Calculated properties

Task: estimate the r2SCAN meta-GGA result for Cu₁₁P₃ (Amm2).
Answer: plasma frequency 3.78 eV, rms Fermi velocity 6.43 ×10⁵ m/s, resistivity times mean free path 23.3 ×10⁻¹⁶ Ω m², lowest plasma frequency 2.32 eV, highest plasma frequency 4.99 eV and resistivity times mean free path along best axis 14.8 ×10⁻¹⁶ Ω m²

Task: estimate the r2SCAN+U result for VAl₄MgO₈ (R3m).
Answer: Neel temperature 4.8 K, mean field temperature 8.9 K, Curie Weiss temperature -16 K, magnon bandwidth 2.2 meV, fastest magnon speed 1.6 km/s and slowest magnon speed 0.26 km/s

Q: What does r2SCAN meta-GGA give for PdH on AlN(0001)?
A: The interface energy is 0.85 J/m².

Q: What does HSE06 hybrid DFT give for interstitial calcium in Ti₃Ca₂O₈ (C2/m) (remark: further charges may be stable)?
A: The transition level above valence band (+2/+1) is 3.87 eV and the transition level below conduction band (+2/+1) is 0.55 eV.